Formula, Space group, Functional, Remark, Result
CuSc5S4, C2/m, DFT-r2SCAN, -, elastic constant (C11) 159 GPa; elastic constant (C12) 78.3 GPa; elastic constant (C13) 55.3 GPa; elastic constant (C22) 178 GPa; elastic constant (C23) 44.3 GPa; elastic constant (C33) 184 GPa
Rb2AgBi, Cmcm, r2SCAN+rVV10, -, elastic constant (C11) 34.4 GPa; elastic constant (C12) 9.6 GPa; elastic constant (C13) 6.2 GPa; elastic constant (C22) 29.9 GPa; elastic constant (C23) 17.0 GPa; elastic constant (C33) 25.3 GPa
Ba2WN3, P-1, DFT-r2SCAN, -, elastic constant (C24) -2.9 GPa; elastic constant (C25) 1.8 GPa; elastic constant (C26) 6.1 GPa; elastic constant (C34) 12.1 GPa; elastic constant (C35) -2.8 GPa; elastic constant (C36) 1.6 GPa
BiAlTeO6, P312, DFT-r2SCAN, -, elastic constant (C11) 300 GPa; elastic constant (C12) 122 GPa; elastic constant (C13) 97.7 GPa; elastic constant (C33) 200 GPa; elastic constant (C44) 79.3 GPa; elastic constant (C15) 29.1 GPa
Nb2WZn, P4/mmm, DFT-r2SCAN, -, elastic constant (C11) 321 GPa; elastic constant (C12) 148 GPa; elastic constant (C13) 138 GPa; elastic constant (C33) 253 GPa; elastic constant (C44) 86.0 GPa; elastic constant (C66) 96.7 GPa
ilmenite-type MgSnO3, R-3, DFT-r2SCAN, -, elastic constant (C15) -5.8 GPa
YNb2Ga4, I4/mmm, DFT-r2SCAN, -, elastic constant (C11) 216 GPa; elastic constant (C12) 98.2 GPa; elastic constant (C13) 69.7 GPa; elastic constant (C33) 231 GPa; elastic constant (C44) 63.1 GPa; elastic constant (C66) 123 GPa
CaPd5B2, Immm, DFT-r2SCAN, elastically unstable, elastic constant (C11) 193 GPa; elastic constant (C12) 109 GPa; elastic constant (C13) 131 GPa; elastic constant (C22) 230 GPa; elastic constant (C23) 152 GPa; elastic constant (C33) 188 GPa